[DFT (r2SCAN)] cubic Laves phase CaPt2: temperature coefficient of resistance (TCR) at room temperature = 0.35 % per K, electrical resistivity at 77 K = 5.0 μΩ cm, electrical resistivity ρ at room temperature of a 8 nm wire oriented along the most favourable of the three axes = 41 μΩ cm, 300 K current-weighted mean free path of conduction electrons = 5.2 nm, τ_Drude (300 K) = 8.2 fs, electronic part of the thermal conductivity at room temperature derived from the electrical resistivity via the W–F law = 30 W/(m·K)
[DFT (r2SCAN)] Ti6CN5 (No. 12): temperature coefficient of resistance (TCR) at room temperature = 0.46 % per K, electrical resistivity at 77 K = 1.2 μΩ cm, electrical resistivity ρ at room temperature of a 8 nm wire oriented along the most favourable of the three axes = 31 μΩ cm, 300 K current-weighted mean free path of conduction electrons = 5.3 nm, τ_Drude (300 K) = 8.5 fs, electronic part of the thermal conductivity at room temperature derived from the electrical resistivity via the W–F law = 37 W/(m·K)
[PBEsol+SOC] MgPd6Bi (No. 123): temperature coefficient of resistance (TCR) at room temperature = 0.35 % per K, electrical resistivity at 77 K = 5.0 μΩ cm, electrical resistivity ρ at room temperature of a 8 nm wire oriented along the most favourable of the three axes = 42 μΩ cm, 300 K current-weighted mean free path of conduction electrons = 9.4 nm, τ_Drude (300 K) = 16 fs, electronic part of the thermal conductivity at room temperature derived from the electrical resistivity via the W–F law = 29 W/(m·K)